DFT results

Compound & Space group & System & Theory & Remark & Result \\
\hline
Ba2CoRhGa6 & R-3m & - & r2SCAN & metallic, and in good metals electrons carry most of the heat & B/G 1.99; longitudinal sound velocity vL 4.26 km s⁻¹; speed of sound (transverse waves) 2.34 km s⁻¹; Debye-averaged speed of sound 2.61 km s⁻¹; Debye temperature 281 K; glass limit of κ_lat 0.65 W m⁻¹ K⁻¹ \\
Lu(TeO3)F & P21/m & - & HSE06 & - & calculated lowest direct bandgap 4.57 eV; calculated band gap in the presence of spin-orbit coupling 4.47 eV; calculated direct band gap with SOC 4.56 eV \\
C8H24N4P4 & I41/a & - & r²SCAN+rVV10 & - & electric field gradient Vzz at P 1.01 ×10²¹ V/m²; EFG asymmetry (P) 0.39; electric field gradient Vzz at N 5.71 ×10²¹ V/m²; EFG asymmetry (N) 0.36; abs(CQ) for N 2.82 MHz; highest N NQR frequency 2.37 MHz \\
Y2NiPt3Al4 & P-4m2 & - & r2SCAN & - & partial DOS of Y 4d states at EF per eV and Y atom 0.96; partial DOS of Ni 3d states at EF per eV and Ni atom 0.48; partial DOS of Pt 5d states at EF per eV and Pt atom 0.28; partial DOS of Al 3p states at EF per eV and Al atom 0.61 \\
KCaZnBr5 & C2/c & - & r²SCAN+rVV10 shifted to the HSE06 gap & - & refractive index n (λ → ∞) 1.74; electronic dielectric constant 3.04; real refractive index (589 nm) 1.78; birefringence Δn at long wavelengths 0.022; birefringence Δn at 589 nm 0.024; Abbe number (νd) 33 \\
Y2BiFeO7 & Imma & - & r²SCAN+U & - & Y 4d electron count per atom (filled states) 1.1; VBM-referenced center of mass of the occupied Y 4d partial DOS -3.51 eV; Bi 6s electron count per atom (filled states) 1.0; VBM-referenced center of mass of the occupied Bi 6s partial DOS -9.86 eV; Bi 6p electron count per atom (filled states) 1.1; VBM-referenced center of mass of the occupied Bi 6p partial DOS -5.25 eV \\
Bi2Br4ICl & Cm & - & rVV10 & - & lowest optical-branch frequency at the BZ center (negative for an imaginary mode) 33.94 cm⁻¹ \\
Na4Y3ScTe8 & R-3m & - & r²SCAN+rVV10 & - & ΔE_hull 6 meV/atom; E_coh 4.14 eV per atom; crystallographic density Dx 4.85 g/cc; DFT+SOC formation energy -1.521 eV per atom \\
Nd4N2Cl3 & P-3m1 & (0001) surface & r²SCAN+rVV10 & - & electron work function 5.04 eV \\
La2O2Se & P-3m1 & Se-site vacancy (V_{Se}) & r²SCAN with HSE06 band edges & - & number of unpaired electrons per defect of charge +2 0.00; number of unpaired electrons per defect of charge +1 1; number of unpaired electrons per defect of charge 0 0.00 \\
Sb3AsTe3 & R-3m & - & r²SCAN+rVV10 & - & ωp 0.69 eV; vF,rms 3.55 ×10⁵ m/s; resistivity–mean free path product (ρλ) 393 ×10⁻¹⁶ Ω m²; lowest Drude plasma frequency 0.43 eV; maximum plasma frequency 0.79 eV; ρλ product along the best axis 307 ×10⁻¹⁶ Ω m² \\
BaSe2F10 & C2/c & - & r²SCAN+rVV10 & - & ΔE_hull 0.0 meV/atom; E_coh 3.69 eV per atom; crystallographic density Dx 4.46 g/cc \\
Mg2AgInS4 & Cm & neutral Mg vacancy (site 2 of 2), 32-atom cell & r2SCAN & - & average displacement of first-nearest-neighbor atoms away from the defect site 0.020 angstrom; largest displacement of a host atom 0.250 angstrom \\
Mg on CdSe(000-1) & - & - & r²SCAN with HSE06 band edges & this method failed a lab check: a barrier's change between two contacts on one III–V crystal; this method failed a lab check: a barrier's change between two nitrides or other such compounds on Si or Ge & n-type Schottky barrier -0.23 eV; p-type Schottky barrier 1.65 eV \\
Sc6Cu5Ga & Cmmm & - & r2SCAN & - & electric field gradient Vzz at Ga -1.13 ×10²¹ V/m²; EFG asymmetry (Ga) 0.43; abs(CQ) for Ga 4.69 MHz; highest Ga NQR frequency 2.42 MHz \\
HfSTe & P2/m & sheet, 4 layers & BEEF-vdW & - & cleavage energy 0.22 J/m2 \\